Simulation summary

CaTeO4 (I41/a) was studied in r2SCAN shifted to the HSE06 gap, where its static refractive index n(0) equals 1.88, its clamped-ion dielectric permittivity ε(∞) equals 3.54, its n(589 nm) equals 1.92, its Δn(λ → ∞) equals 0.034, its birefringence value (Δn) at λ = 589 nm equals 0.035 and its Abbe no. equals 31.
Within r2SCAN+rVV10 shifted to the HSE06 gap, C17H15FO3S (P-1) is found to have a static refractive index n(0) of 1.77, a clamped-ion dielectric permittivity ε(∞) of 3.14, a n(589 nm) of 1.82, a Δn(λ → ∞) of 0.249, a birefringence value (Δn) at λ = 589 nm of 0.288 and an Abbe no. of 20.
triclinic C₁₃H₁₂N₂O₃ (P-1, #2) was studied in r2SCAN+rVV10 shifted to the HSE06 gap, where its static refractive index n(0) equals 1.77, its clamped-ion dielectric permittivity ε(∞) equals 3.14, its n(589 nm) equals 1.82, its Δn(λ → ∞) equals 0.237, its birefringence value (Δn) at λ = 589 nm equals 0.266 and its Abbe no. equals 25.
Within r2SCAN shifted to the HSE06 gap, tetragonal ZrHfGe₂O₈ (I-4m2, #119) is found to have a static refractive index n(0) of 1.94, a clamped-ion dielectric permittivity ε(∞) of 3.75, a n(589 nm) of 1.97, a Δn(λ → ∞) of 0.083, a birefringence value (Δn) at λ = 589 nm of 0.086 and an Abbe no. of 48.
Within r2SCAN shifted to the HSE06 gap, monoclinic Sc₂BaF₈ (C2, #5) is found to have a static refractive index n(0) of 1.50, a clamped-ion dielectric permittivity ε(∞) of 2.25, a n(589 nm) of 1.51, a Δn(λ → ∞) of 0.021, a birefringence value (Δn) at λ = 589 nm of 0.022 and an Abbe no. of 85.
Within r2SCAN shifted to the HSE06 gap, cubic ZnO₂ (Pa-3, #205) is found to have a static refractive index n(0) of 1.86, a clamped-ion dielectric permittivity ε(∞) of 3.48, a n(589 nm) of 1.89, an Abbe no. of 44, a direct absorption edge (α = 1 μm⁻¹) of 4.69 eV and a calculated offset of the absorption onset above the band gap of 0.22 eV.
Within r2SCAN+rVV10 shifted to the HSE06 gap, triclinic C₄H₄O₅N (P-1, #2) is found to have a static refractive index n(0) of 1.71, a clamped-ion dielectric permittivity ε(∞) of 2.91, a n(589 nm) of 1.74, a Δn(λ → ∞) of 0.288, a birefringence value (Δn) at λ = 589 nm of 0.322 and an Abbe no. of 26.
Within r2SCAN+U shifted to the HSE06 gap, perovskite TiMnO₃ is found to have a static refractive index n(0) of 2.37, a clamped-ion dielectric permittivity ε(∞) of 5.60, a n(589 nm) of 2.51, a Δn(λ → ∞) of 0.042, a birefringence value (Δn) at λ = 589 nm of 0.055 and an Abbe no. of 11. In the lab, TiMnO3 (pyrophanite) shows a refractive index of 2.48 (at 589 nm, single listed index). In the lab, TiMnO3 (pyrophanite, R-3) shows a size of the birefringence of 0.27 (at 589 nm).
Within r2SCAN shifted to the HSE06 gap, orthorhombic UPaKO₆ (Imma, #74) is found to have a static refractive index n(0) of 1.89, a clamped-ion dielectric permittivity ε(∞) of 3.56, a n(589 nm) of 1.94, a Δn(λ → ∞) of 0.004, a birefringence value (Δn) at λ = 589 nm of 0.011 and an Abbe no. of 24.
Na3NbO4 (C2/m) was studied in r2SCAN shifted to the HSE06 gap, where its static refractive index n(0) equals 1.85, its clamped-ion dielectric permittivity ε(∞) equals 3.41, its n(589 nm) equals 1.88, its Δn(λ → ∞) equals 0.010, its birefringence value (Δn) at λ = 589 nm equals 0.012 and its Abbe no. equals 33.
Within r2SCAN+rVV10 shifted to the HSE06 gap, monoclinic AgKRbBr₃ (P2₁/m, #11) is found to have a static refractive index n(0) of 1.71, a clamped-ion dielectric permittivity ε(∞) of 2.92, a n(589 nm) of 1.74, a Δn(λ → ∞) of 0.016, a birefringence value (Δn) at λ = 589 nm of 0.020 and an Abbe no. of 27.
triclinic C₆H₁₀N₂₀O₆ (P-1, #2) was studied in r2SCAN+rVV10 shifted to the HSE06 gap, where its static refractive index n(0) equals 1.85, its clamped-ion dielectric permittivity ε(∞) equals 3.42, its n(589 nm) equals 1.95, its Δn(λ → ∞) equals 0.551, its birefringence value (Δn) at λ = 589 nm equals 0.718 and its direct absorption edge (α = 1 μm⁻¹) equals 2.95 eV.
CsKAs2P (Fmmm) was studied in r2SCAN+rVV10 shifted to the HSE06 gap, where its static refractive index n(0) equals 2.72, its clamped-ion dielectric permittivity ε(∞) equals 7.40, its Δn(λ → ∞) equals 0.894, its birefringence value (Δn) at λ = 589 nm equals 1.444 and its direct absorption edge (α = 1 μm⁻¹) equals 1.11 eV.
cubic Mg₃AgK₄F₁₂ (Im-3m, #229) was studied in r2SCAN shifted to the HSE06 gap, where its static refractive index n(0) equals 1.45, its clamped-ion dielectric permittivity ε(∞) equals 2.10, its n(589 nm) equals 1.46, its direct absorption edge (α = 1 μm⁻¹) equals 2.63 eV, its calculated offset of the absorption onset above the band gap equals 0.09 eV and its direct absorption edge (α = 10 μm⁻¹) equals 5.92 eV.
tetragonal FeCoAc₂O₆ (P4/mmm, #123) was studied in r2SCAN+U shifted to the HSE06 gap, where its static refractive index n(0) equals 2.35, its clamped-ion dielectric permittivity ε(∞) equals 5.52, its n(589 nm) equals 2.48, its Δn(λ → ∞) equals 0.034, its birefringence value (Δn) at λ = 589 nm equals 0.052 and its Abbe no. equals 12.
Within r2SCAN shifted to the HSE06 gap, monoclinic Ag₂BaF₆ (C2/c, #15) is found to have a static refractive index n(0) of 1.64, a clamped-ion dielectric permittivity ε(∞) of 2.69, a n(589 nm) of 1.71, a Δn(λ → ∞) of 0.176, a birefringence value (Δn) at λ = 589 nm of 0.242 and an Abbe no. of 7.4.
K2HgCdF6 (P21/c) was studied in r2SCAN shifted to the HSE06 gap, where its static refractive index n(0) equals 1.54, its clamped-ion dielectric permittivity ε(∞) equals 2.36, its n(589 nm) equals 1.55, its Δn(λ → ∞) equals 0.002, its birefringence value (Δn) at λ = 589 nm equals 0.002 and its Abbe no. equals 47.
Within r2SCAN+U+rVV10 shifted to the HSE06 gap, monoclinic CoAgCl₃ (C2/c, #15) is found to have a static refractive index n(0) of 1.87, a clamped-ion dielectric permittivity ε(∞) of 3.49, a n(589 nm) of 1.91, a Δn(λ → ∞) of 0.035, a birefringence value (Δn) at λ = 589 nm of 0.047 and an Abbe no. of 24.
Cs2MgCdAs2 (P-4m2) was studied in r2SCAN+rVV10 shifted to the HSE06 gap, where its static refractive index n(0) equals 2.75, its clamped-ion dielectric permittivity ε(∞) equals 7.58, its n(589 nm) equals 3.18, its Δn(λ → ∞) equals 0.145, its birefringence value (Δn) at λ = 589 nm equals 0.197 and its direct absorption edge (α = 1 μm⁻¹) equals 1.42 eV.
rhombohedral WBe₂TlF₈ (R-3, #148) was studied in r2SCAN+U shifted to the HSE06 gap, where its static refractive index n(0) equals 1.59, its clamped-ion dielectric permittivity ε(∞) equals 2.51, its n(589 nm) equals 1.61, its Δn(λ → ∞) equals 0.001, its birefringence value (Δn) at λ = 589 nm equals 0.002 and its Abbe no. equals 41.
monoclinic Sc₂K₂TeS₆ (C2/m, #12) was studied in r2SCAN+rVV10 shifted to the HSE06 gap, where its static refractive index n(0) equals 2.58, its clamped-ion dielectric permittivity ε(∞) equals 6.64, its n(589 nm) equals 2.87, its Δn(λ → ∞) equals 0.331, its birefringence value (Δn) at λ = 589 nm equals 0.515 and its Abbe no. equals 5.5.
tetragonal ordered SrTe₀.₈S₀.₂ (I4/mmm, #139) was studied in r2SCAN+rVV10 shifted to the HSE06 gap, where its static refractive index n(0) equals 2.29, its clamped-ion dielectric permittivity ε(∞) equals 5.24, its n(589 nm) equals 2.45, its Δn(λ → ∞) equals 0.004, its birefringence value (Δn) at λ = 589 nm equals 0.010 and its direct absorption edge (α = 1 μm⁻¹) equals 3.08 eV.
Within r2SCAN shifted to the HSE06 gap, Ag2GeO3 (P212121) is found to have a static refractive index n(0) of 2.19, a clamped-ion dielectric permittivity ε(∞) of 4.80, a n(589 nm) of 2.27, a Δn(λ → ∞) of 0.077, a birefringence value (Δn) at λ = 589 nm of 0.033 and a direct absorption edge (α = 1 μm⁻¹) of 1.34 eV.
Within r2SCAN+U shifted to the HSE06 gap, Sr4MnF10 (I4/m) is found to have a static refractive index n(0) of 1.48, a clamped-ion dielectric permittivity ε(∞) of 2.19, a n(589 nm) of 1.49, a Δn(λ → ∞) of 0.000, a birefringence value (Δn) at λ = 589 nm of 0.000 and an Abbe no. of 96.